{"formula": "Ba₃HfO₅", "sg": "Pmm2", "xc": "r2SCAN", "density [g/cc]": 6.89, "decomposition energy (negative if stable) [meV atom⁻¹]": 12, "cohesive energy (E_coh) [eV per atom]": 6.23}
{"formula": "Cr₂VF₆", "sg": "P2₁/c", "xc": "r2SCAN+U", "density [g/cc]": 3.91}
{"formula": "BaHg2In2", "sg": "I4/mmm", "xc": "r2SCAN", "density [g/cc]": 8.84, "decomposition energy (negative if stable) [meV atom⁻¹]": -10, "cohesive energy (E_coh) [eV per atom]": 2.05, "density of states at the Fermi level [per eV per atom]": 0.41}
{"formula": "Hf₃NiSi₃", "sg": "C2/m", "xc": "r2SCAN", "density [g/cc]": 10.13, "decomposition energy (negative if stable) [meV atom⁻¹]": -3, "cohesive energy (E_coh) [eV per atom]": 6.28, "density of states at the Fermi level [per eV per atom]": 0.37}
{"formula": "Y₂CuIn", "sg": "Fm3̄m", "xc": "PBE", "density [g/cc]": 6.06, "decomposition energy (negative if stable) [meV atom⁻¹]": 67, "cohesive energy (E_coh) [eV per atom]": 3.90, "density of states at the Fermi level [per eV per atom]": 0.80}
{"formula": "sodium triniobate (NaNb₃O₈)", "sg": "Pmmn", "xc": "r2SCAN", "density [g/cc]": 4.18, "decomposition energy (negative if stable) [meV atom⁻¹]": 23, "cohesive energy (E_coh) [eV per atom]": 6.42}
{"formula": "K2PtI6", "sg": "Fm-3m", "xc": "r2SCAN", "density [g/cc]": 4.80, "decomposition energy (negative if stable) [meV atom⁻¹]": 15, "cohesive energy (E_coh) [eV per atom]": 2.53, "experiment": "density = 4.96 g/cm³ (cubic)"}
{"formula": "Tc3As7", "sg": "Cmcm", "xc": "r2SCAN", "density [g/cc]": 7.99, "decomposition energy (negative if stable) [meV atom⁻¹]": 253, "cohesive energy (E_coh) [eV per atom]": 3.89, "density of states at the Fermi level [per eV per atom]": 0.56}
{"formula": "NaLi₃SiO₄", "sg": "P4₂", "xc": "r2SCAN", "density [g/cc]": 2.47, "decomposition energy (negative if stable) [meV atom⁻¹]": 10, "cohesive energy (E_coh) [eV per atom]": 4.93}
{"formula": "SrBrCl", "sg": "P4/nmm", "case": "NM calculation", "xc": "r2SCAN+rVV10", "density [g/cc]": 3.68, "cohesive energy (E_coh) [eV per atom]": 4.23}
{"formula": "Tl2Mn2O7", "sg": "Fd-3m", "xc": "r2SCAN+U", "density [g/cc]": 8.58, "decomposition energy (negative if stable) [meV atom⁻¹]": -29}
{"formula": "tin dichloride difluoride (SnCl₂F₂)", "sg": "Cmce", "xc": "r2SCAN+rVV10", "density [g/cc]": 3.37, "cohesive energy (E_coh) [eV per atom]": 3.54}